Computed values

At the r2SCAN + SOC level, holes in HfTiO4 (I41/a) shows a thermopower at 600 K for a doping level of 1e+18 cm⁻³ of 780 μV/K, a thermopower at 600 K for a doping level of 1e+19 cm⁻³ of 582 μV/K, a thermopower at 600 K for a doping level of 1e+20 cm⁻³ of 386 μV/K and a thermopower at 600 K for a doping level of 1e+21 cm⁻³ of 206 μV/K.

At the r2SCAN level, a (010) surface slab of Cl3 Li2 Tl1 (thickness ≈ 8 Å, indices referred to the ordered cell, Cs substituted for the outermost Tl) shows an electron affinity (EA) of 1.32 eV.

At the r2SCAN+U level, F6 Fe1 Sn1 Zn1 (C2, No. 5) shows a Θ_CW of -1.0 K.

At the r2SCAN+rVV10 level, Nb1 Pt1 S6 Sn1 (P3m1, No. 156) (under 4 GPa pressure) shows a density of states N(E) averaged over approximately E_F ± 0.2 eV of 0.253 states/eV per atom.

According to r2SCAN+rVV10 with HSE06 band edges, a Te-on-Ga antisite (Te_Ga) in Ga2 Te3 (Cc, No. 9) (Wyck. 4a, frac. coords. 0.03 0.25 0.5, most defect-favoring growth limit) has an energy of formation for net charge +1 with the electron chemical potential at the VBM of 1.14 eV, an energy of formation for net charge 0 with the electron chemical potential at the VBM of 1.42 eV, an energy of formation for net charge -1 with the electron chemical potential at the VBM of 1.85 eV, an energy of formation for net charge -2 with the electron chemical potential at the VBM of 3.07 eV and an energy of formation for net charge -3 with the electron chemical potential at the VBM of 4.31 eV.

According to r2SCAN, Al3 Ca1 Pd2 (P6/mmm, No. 191) has a density of 5.16 g/cm^3, a formation energy with respect to competing phases of 49 meV per atom, an energy of cohesion of 4.27 eV per atom and a density of states at the Fermi level of 0.51 per eV per atom.

At the r2SCAN level, Al1 O4 P1 (I-4, No. 82) shows a minimum P–O interatomic distance of 1.53 angstrom and a minimum Al–O interatomic distance of 1.74 angstrom.

At the r2SCAN level, Cd1 Ge2 Mg1 P4 (I-4, No. 82) shows a largest eigenvalue of κ_lat (r2SCAN, phonon BTE, T = 300 K) of 13.88 W m-1 K-1.